First-principles data

| Crystal | Symmetry | Functional | Result |
|---|---|---|---|
| Al4P2BiAs | I-4 | DFT-PBEsol | cell volume (16 atoms) 375.1 Å³ |
| B1 vanadium carbide | - | DFT (LDA) | unit cell volume (Z = 4) 68.42 Å³ |
| Sr$_3$AsClBr$_2$ | #123 | DFT (LDA) | unit cell volume 222.5 Å³; number of formula units Z 1 |
| LiRaP | #194 | DFT (r2SCAN) | volume of the conventional unit cell (Z = 2) 165.8 Å³; volume per atom 27.64 Å³ |
| Pt2Mo-type MoNi2 | Immm | r2SCAN-L | unit cell volume (6 atoms) 73.37 Å³ |
| MoReTe$_4$ | #8 | rev-vdW-DF2 | unit-cell volume 309.2 Å³; number of formula units Z 2; volume per atom 25.76 Å³ |
| La$_2$Ru$_3$CoPb$_4$ | #115 | DFT (r2SCAN) | unit cell volume 233.1 Å³; number of formula units Z 1; volume per atom 23.31 Å³ |
| Zn$_3$P$_2$S$_8$ | #118 | optB86b-vdW | cell volume V (26 atoms) 548.9 Å³; volume per atom 21.11 Å³ |
| Sc$_2$In$_2$YN$_5$ | #44 | DFT (LDA) | volume of the unit cell 242.4 Å³; number of formula units Z 2 |
| TaMoW2 | Fm-3m | vdW-DF2 | volume of the unit cell 279.4 Å³; number of formula units Z 4; volume per atom 17.47 Å³ |
| NdRh3C | Pm-3m | revPBE | unit cell volume (5 atoms) 76.41 Å³ |
| NbW3Se8 | Pmm2 | r2SCAN+D3(BJ) | unit cell volume (12 atoms) 250.0 Å³ |
| Sr$_3$Al$_2$P$_4$ | #15 | DFT (r2SCAN) | volume of the unit cell 897.8 Å³; number of atoms in the cell 36 |
| LaPdCuSn$_2$ | #129 | DFT (r2SCAN) | unit cell volume (Z = 2) 220.8 Å³ |
| In3GaSe4 | I-42m | DFT (r2SCAN) | cell volume V (16 atoms) 435.8 Å³ |
| SrMg4S3O2 | Cm | DFT-PBEsol | unit-cell volume 321.7 Å³; number of atoms in the cell 20 |
| CsNaBr2 | P4/nmm | DFT (r2SCAN) | unit cell volume 306.4 Å³; number of formula units Z 2; volume per atom 38.31 Å³ |
| Ba$_2$GaSn$_6$ | #225 | DFT-PBEsol | volume of the conventional unit cell 1059 Å³; number of atoms in the cell 36 |
| molybdenum monoarsenide | #109 | PET-OMAD-S (machine-learned potential) | cell volume V (8 atoms) 127.0 Å³; volume per atom 15.87 Å³ |
| tin sesquisulfide | #12 | HSE06+D3(BJ) | unit cell volume (Z = 2) 219.1 Å³ |
| BaLaFeNbO$_6$ | #82 | WC | volume of the unit cell (Z = 2) 258.0 Å³ |
| L10 CuAu | #123 | DFT-PBEsol | cell volume V 28.42 Å³; number of atoms in the cell 2 |
| ZrCo$_3$B$_2$ | #191 | DFT (r2SCAN) | unit cell volume 60.84 Å³; number of formula units Z 1 |
| CsBiO$_2$ | #15 | r2SCAN+D3(BJ) | unit cell volume 380.5 Å³; number of formula units Z 4 |